Simulation summary

Crystal & Space group & Case & Functional & Remark & Result \\
\hline
Ba$_{3}$ZrRu$_{2}$O$_{9}$ & P6$_{3}$/mmc & chromium incorporated on the ruthenium sublattice, 1 of 4 replaced & r²SCAN & doubtful & electronic density of states near the Fermi level (within about 0.4 eV) 0.233 states/eV per atom; net spin magnetic moment per cell 2.009 μB \\
Cs2Sr2PAs & P4mm & - & PET-OMAD-S (machine-learned potential) & without LO-TO splitting & maximum zone-center phonon frequency (no LO-TO splitting) 189 cm-1 \\
trigonal MgBe$_{2}$N$_{2}$(10-11) covered by cubic FeRh(110) & - & - & r2SCAN+rVV10 & - & minimum distance across the interface d$_{min}$ 2.16 Å; interface dipole 1.95 eV \\
BaAg2SnGe & P4/nmm & - & r²SCAN & - & ⟨V$_{Bader}$⟩(Ba) 26.8 Å3; ⟨V$_{Bader}$⟩(Ag) 23.0 Å3; ⟨V$_{Bader}$⟩(Sn) 27.6 Å3; ⟨V$_{Bader}$⟩(Ge) 23.4 Å3 \\